{"formula": "hexagonal Ga2Hf6Ru", "sg": "P-62m", "case": "Pb substitutional on Ga, 1/6 substitution", "xc": "DFT (PBEsol)", "energy of substitution [eV]": 0.8}
{"formula": "rhombohedral DyTe2Tl", "sg": "R-3m", "case": "T = 300 K", "xc": "r2SCAN+rVV10", "median phonon MFP for thermal transport [nm]": 17, "median speed of heat-carrying phonons [km s⁻¹]": 1.4, "median heat-carrier lifetime [ps]": 11}
{"formula": "tetragonal AgF4Ni", "sg": "I4_1md", "xc": "r2SCAN meta-GGA", "mass density [g cm⁻³]": 5.32, "energy above the lowest-energy combination of other phases [meV atom⁻¹]": 24, "crystal binding energy relative to isolated atoms [eV atom⁻¹]": 3.59}
{"formula": "monoclinic Ca2FeNbO6", "sg": "P2_1/c", "case": "T = 600 K", "xc": "r2SCAN+U", "lattice thermal conductivity κL [W/(m·K)]": 2.9, "κL (isotopically pure) [W/(m·K)]": 2.9, "phonon thermal conductivity κph in grains of size 100 nm [W/(m·K)]": 2.6, "lattice contribution to the thermal diffusivity [mm²/s]": 0.88, "isochoric heat capacity Cv [MJ/(m³ K)]": 3.32, "anharmonic linewidth/frequency (heat-capacity-weighted, %)": 5.8}
{"formula": "tetragonal NbSi2TiY2", "sg": "P-4m2", "xc": "r2SCAN meta-GGA", "remark": "metallic, and in good metals electrons carry most of the heat", "Pugh's ductility index (B/G)": 1.76, "longitudinal sound velocity vL [km s⁻¹]": 5.90, "transverse elastic wave velocity vt [km s⁻¹]": 3.36, "mean sound speed [km s⁻¹]": 3.73, "Debye temp. [K]": 405, "theoretical minimum κL [W/(m·K)]": 0.93}
{"formula": "tetragonal GeMg3Se4", "sg": "I-42m", "xc": "DFT (PBEsol)", "remark": "without LO-TO splitting", "highest Γ-point phonon frequency [cm^-1]": 280}
{"formula": "monoclinic Al7Au4La3", "sg": "C2/m", "xc": "r2SCAN meta-GGA", "G [GPa]": 50.8, "elastic modulus [GPa]": 129, "Poisson's ratio ν": 0.27, "mass density [g cm⁻³]": 7.98, "bulk modulus [GPa]": 92.2, "universal anisotropy index A^U": 0.21}
{"formula": "α-Bi2SeO5", "sg": "Aem2", "case": "+1.6% uniaxial strain along [001]", "xc": "HSE12+SOC", "calculated minimum direct band gap [eV]": 4.130}